Computed values

Task: estimate the r2SCAN + spin-orbit coupling result for holes in Sr3Te2S (P-3m1, no. 164).
Answer: absolute Seebeck coefficient S(T = 300 K) at doping level N = 1e+18 cm⁻³ 405 μV/K, absolute Seebeck coefficient S(T = 300 K) at doping level N = 1e+19 cm⁻³ 216 μV/K, absolute Seebeck coefficient S(T = 300 K) at doping level N = 1e+20 cm⁻³ 80 μV/K and absolute Seebeck coefficient S(T = 300 K) at doping level N = 1e+21 cm⁻³ 28 μV/K

Task: estimate the HSE06 + spin-orbit coupling result for electrons in Mg(HSeO3)2 (P21/c).
Answer: absolute Seebeck coefficient S(T = 900 K) at doping level N = 1e+18 cm⁻³ -732 μV/K, absolute Seebeck coefficient S(T = 900 K) at doping level N = 1e+19 cm⁻³ -534 μV/K, absolute Seebeck coefficient S(T = 900 K) at doping level N = 1e+20 cm⁻³ -338 μV/K and absolute Seebeck coefficient S(T = 900 K) at doping level N = 1e+21 cm⁻³ -156 μV/K

Q: What does r2SCAN give for In4SbPBi2 (I-4, no. 82)?
A: The wavenumber of the lowest-lying optical phonon at the Brillouin zone centre (negative if imaginary) is 32.83 1/cm.

Q: What does RS-DDH give for Zn2SnSiO6 (R3, no. 146)?
A: The theoretical energy gap is 4.7 eV.

Task: estimate the r2SCAN+D3(BJ) result for Cu4CdHgCl8 (Amm2, no. 38) (remark: doubtful: it includes the strain energy of another functional's geometry).
Answer: formation enthalpy -0.7 eV atom⁻¹

Task: estimate the r2SCAN+rVV10 result for the (21-31) surface of AsF5 (arsenic pentafluoride) (P6_3/mmc, no. 194).
Answer: E_surf 0.1 J m-2

Q: What does r2SCAN+U+rVV10 give for TlCuRhCl6 (C2, no. 5)?
A: The Cu–Cl nearest-neighbor distance is 2.32 Å, the Rh–Cl nearest-neighbor distance is 2.33 Å and the Tl–Cl nearest-neighbor distance is 3.06 Å.

Q: What does BEEF-vdW give for WCu7 (Fm-3m, no. 225) (on the lattice of WCo7)?
A: The near-Fermi-level density of states (DOS, window half-width ≈ 0.2 eV) is 0.788 states/eV per atom, the spin polarization P close to the Fermi level is -24.77 % and the maximum site-projected spin moment is 0.736 μB.

Task: estimate the r2SCAN + spin-orbit coupling result for electrons in Sn4TeSe2S (P2/m) (remark: The undoped crystal's own electrons and holes change the coefficient by 10 μV/K or more up to 10²⁰ per cm³ at 300 K, up to 10²⁰ at 600 K and up to 10²⁰ at 900 K, and the second set's often at heavier doping and lower temperature too. Those values, of which some even have their sign reversed, hang on the overlap, and on giving electrons and holes the same relaxation time. r2SCAN can close a real gap. HSE06 gives these bands no gap).
Answer: absolute Seebeck coefficient S(T = 300 K) at doping level N = 1e+18 cm⁻³ -50 μV/K, absolute Seebeck coefficient S(T = 300 K) at doping level N = 1e+19 cm⁻³ -55 μV/K, absolute Seebeck coefficient S(T = 300 K) at doping level N = 1e+20 cm⁻³ -44 μV/K and absolute Seebeck coefficient S(T = 300 K) at doping level N = 1e+21 cm⁻³ -29 μV/K

Q: What does r2SCAN give for Chevrel-phase Mo3S4?
A: The formation enthalpy is -0.8 eV atom⁻¹.

Q: What does r2SCAN give for Na2PdS2 (Cmc2_1, no. 36)?
A: The CBM effective mass is 0.72 m_e.

Q: What does r2SCAN give for Zr6RhP2 (P-62m, no. 189)?
A: The unscreened free-electron (Drude) plasma energy is 3.27 eV, the lowest unscreened intraband plasma energy over electric-field directions is 2.61 eV, the energy of the lowest plasmon mode is 17.79 eV, the plasmonic quality factor −ε1/ε2 at 633 nm is 0.08, the absorptance averaged over the solar spectrum in the opaque limit is 41 % and the light transmittance τv of a 10 nm layer is 21 %.

Q: What does r2SCAN give for BaCaSn (P4/nmm) (at 300 K)?
A: The median MFP of heat-carrying phonons is 14 nm, the median vg (heat carriers) is 1.8 km/s and the median lifetime of heat-carrying phonons is 9.5 ps.

Q: What does LDA give for α-beryllium oxide (-2% biaxial strain in the (10-10) plane)?
A: The wavenumber of the lowest-lying optical phonon at the Brillouin zone centre (negative if imaginary) is 329.8 1/cm, the mean electronic dielectric constant ε∞ is 3.096 and the isotropically averaged refractive index n(λ → ∞) is 1.760.
Experimentally, unstrained BeO (bromellite (wurtzite type), P63mc) has a refractive index of 1.719 (at 589 nm). Experimentally, unstrained BeO (wurtzite, P63mc) has an electronic permittivity of 2.95.

Task: estimate the HSE06 result for the Ga–Si complex (Ga(In)–Si(In)) in c-indium oxide.
Answer: pair binding energy for Fermi level at the host's own trapped hole's level (energy cost of separating the pair) 0.57 eV, pair binding energy for EF at midgap (energy cost of separating the pair) 0.16 eV, pair binding energy for EF at the CBM (energy cost of separating the pair) 0.16 eV and pair binding energy for neutral pair from neutral constituents (energy cost of separating the pair) 0.16 eV

Q: What does DD-r2SCANH give for SiH4 (silane) (C2/c, no. 15)?
A: The theoretical energy gap is 9.9 eV.

Q: What does r2SCAN give for Cu16O7N (I-43m, no. 217)?
A: The theoretical energy gap is 0.0 eV.

Task: estimate the r2SCAN result for the (110) surface of CuAlTeS (I212121) (ending in CuAlTe2 over CuAlS2, from the bulk band edges).
Answer: conduction band minimum below the vacuum level 4.1 eV

Task: estimate the r2SCAN+U result for ScV(PO4)2 (C2/m, no. 12).
Answer: vibrational contribution to the free energy at 50 K 93 meV/atom, vibrational contribution to the free energy at 100 K 93 meV/atom, vibrational contribution to the free energy at 200 K 87 meV/atom, vibrational contribution to the free energy at 298 K 75 meV/atom, vibrational contribution to the free energy at 600 K 8 meV/atom and vibrational contribution to the free energy at 1000 K -131 meV/atom

Q: What does r2SCAN+rVV10 shifted to the HSE06 gap give for K3Bi3NpS8 (R-3m, no. 166)?
A: The theoretical blueshift of the absorption onset from the bandgap is 0.87 eV, the absorption threshold for vertical transitions at α = 10 μm⁻¹ is 3.75 eV, the α_dir(589 nm) is 0.00 per μm and the ideal solar cell efficiency η (thickness L = 0.5 μm, direct absorption) is 2.7 %.

Q: What does r2SCAN give for LaAgGa2 (R-3m)?
A: The wavenumber of the lowest-lying optical phonon at the Brillouin zone centre (negative if imaginary) is 86.04 1/cm, the phonon resistivity ρph perpendicular to c at T = 300 K is 23.57 micro-ohm cm, the phonon-induced electrical resistivity in the c direction at 300 K is 38.60 micro-ohm cm, the electron-phonon coupling parameter is 0.420 and the electron mean free path λ (300 K) is 6.728 nm.

Task: estimate the r2SCAN result for GdPdSb (P63mc).
Answer: magnitude of e²qQ/h at the Pd site 4.77 MHz, highest-frequency Pd NQR line 1.41 MHz, principal EFG component Vzz at the Sb site 6.09 ×10²¹ V/m², EFG asymmetry parameter η at the Sb site 0.02, magnitude of e²qQ/h at the Sb site 80.0 MHz and highest-frequency Sb NQR line 24.0 MHz

Task: estimate the r2SCAN result for Y2GaGe (P2_1/m, no. 11) (remark: metallic, and in good metals electrons carry most of the heat).
Answer: ratio of bulk to shear moduli (K/G) 1.36, longitudinal wave velocity 5.25 km/s, transverse sound velocity 3.20 km/s, Debye velocity 3.54 km/s, Debye temperature (ΘD) 369 K and theoretical minimum κL 0.80 W m-1 K-1

Task: estimate the r2SCAN result for Ba2Mg3InGe4 (P-4m2).
Answer: Ge 4s orbital occupancy per atom 1.7, Ge 4s-band center vs. EF (occupied states) -8.34 eV, Ge 4p orbital occupancy per atom 3.8 and Ge 4p-band center vs. EF (occupied states) -2.27 eV

Task: estimate the r2SCAN+rVV10 result for Tl2YBiS4 (P2/m, no. 10).
Answer: distance to the convex hull 0.0 meV/atom, E_coh 4.11 eV atom⁻¹, density ρ 6.59 g/cm³ and formation energy with SOC -1.037 eV atom⁻¹

Task: estimate the r2SCAN+rVV10 result for Zn2OS (P4_12_12, no. 92).
Answer: density ρ 4.72 g/cm³, energy relative to competing phases 95 meV/atom and E_coh 3.55 eV atom⁻¹

Task: estimate the r2SCAN+rVV10 result for a Si(100) [Fd-3m]/Si3Ge(110) [P-4m2] [diamond structure (100)] stack, fit 2.
Answer: interfacial work of separation 3.21 J m-2, shortest interatomic distance across the interface 2.36 Å and interfacial dipole step Δ_dip -0.30 eV

Q: What does r2SCAN give for ScHf3Ir2 (Pmc2_1, no. 26)?
A: The cell volume per atom is 20 A^3/atom.

Q: What does r2SCAN give for PtPd3Mn4 (I4/mmm, no. 139) (-3.6% uniaxial strain along [100], other dimensions held)?
A: The near-Fermi-level density of states (DOS, window half-width ≈ 0.4 eV) is 0.336 states/eV per atom, the highest Γ-point phonon frequency of the simulation cell is 250.8 1/cm, the maximum site-projected spin moment is 4.138 μB, the total energy per atom referenced to zero strain is 13.91 meV/atom and the applied uniaxial stress (σ > 0 for tension) is -8.569 GPa.

Q: What does r2SCAN give for Cs4Zn2PbGe (Amm2)?
A: The mh* (∥ b) is 0.68 m_e, the a-axis hole mass mh,a is 1.2 m_e and the mh* (∥ c) is 3.3 m_e.

Q: What does r2SCAN give for Mg2Ag3Al (Cmmm, no. 65)?
A: The ratio of absorption cross-section to particle volume for a small sphere suspended in water at wavelengths of 400 to 700 nm is 10 μm²/μm³ and the ratio of absorption cross-section to particle volume for a small sphere suspended in water at wavelengths of 700 to 1350 nm is 5.2 μm²/μm³.

Q: What does r2SCAN+rVV10 give for SrBiGaS4 (P2_1/m, no. 11)?
A: The theoretical direct band gap is 2.16 eV and the theoretical band gap with SOC is 1.55 eV.